Simulation summary

Crystal; Space group; Theory; Remark; Result
NdCo12B6 (neodymium cobalt boride); R-3m; r2SCAN meta-GGA; -; "net magnetisation without the 4f contribution 9.6 μB per formula unit; magnetic polarization J with 4f moments omitted 0.60 T; percent spin polarization at the Fermi level excluding 4f moments -28"
LiNd2FeO6; R-3; r2SCAN+U; -; net magnetisation without the 4f contribution 0.00 μB per formula unit
NdFeSi (neodymium iron silicide); P4/nmm; r2SCAN meta-GGA; -; net magnetisation without the 4f contribution 0.00 μB per formula unit
Tm6RuO12 (thulium ruthenium oxide); R-3; r2SCAN meta-GGA; 4f levels left out; "net magnetisation without the 4f contribution 2 μB per formula unit; magnetic polarization J with 4f moments omitted 0.096 T; percent spin polarization at the Fermi level excluding 4f moments 100"
Sm-Ir compound Sm3Ir; Pnma; r2SCAN meta-GGA; -; "net magnetisation without the 4f contribution 0.33 μB per formula unit; magnetic polarization J with 4f moments omitted 0.033 T; percent spin polarization at the Fermi level excluding 4f moments 5"
NdCo9Si4 (neodymium cobalt silicide); I4/mcm; r2SCAN meta-GGA; -; "net magnetisation without the 4f contribution 10.12 μB per formula unit; magnetic polarization J with 4f moments omitted 0.69 T; percent spin polarization at the Fermi level excluding 4f moments 47"